Zr2Ge [P4/nmm] was studied in rev-vdW-DF2, where its unit cell volume (Z = 2) equals 119.5 Å³ and its volume per atom equals 19.92 Å³.

SrAgLaIn [P4mm] was studied in optB88-vdW, where its unit cell volume (Z = 1) equals 120.3 Å³.

Within vdW-DF2, SnHgCu₂SSe₃ [Amm2, #38] is found to have a unit cell volume (Z = 4) of 880.4 Å³ and a volume per atom of 27.51 Å³.

RaBa [P-6m2] was studied in r²SCAN, where its unit cell volume (2 atoms) equals 139.2 Å³.

Within r²SCAN, tetragonal Hg$_{3}$S$_{2}$Se [P$\bar{4}$m2] is found to have a unit cell volume of 327.5 Å³ and a number of atoms in the cell of 12.

Sc2In3BN6 [P3m1] was studied in GGA-PBEsol, where its unit cell volume equals 131.4 Å³ and its number of atoms in the cell equals 12.

trigonal AsI$_{3}$ [P$\bar{3}$] was studied in r2SCAN+rVV10, where its unit cell volume equals 308.4 Å³ and its number of formula units Z equals 2.

tetragonal ZrTi$_{2}$Bi [P4$_{2}$/mmc] was studied in r²SCAN, where its unit cell volume (Z = 2) equals 163.0 Å³.

Within r2SCAN+rVV10, C15H10N4O2 [P-1] is found to have a unit cell volume of 576.0 Å³ and a number of atoms in the cell of 62.

tetragonal Ti$_{2}$CoCu [P4/mmm] was studied in GGA-PBE, where its unit cell volume (4 atoms) equals 55.33 Å³.

Within r²SCAN, SrRhF7 [C2/m] is found to have a unit cell volume (Z = 2) of 277.0 Å³.

orthorhombic CaLaFe$_{2}$C$_{2}$ [Imma] was studied in WC, where its unit cell volume equals 387.2 Å³ and its number of formula units Z equals 4.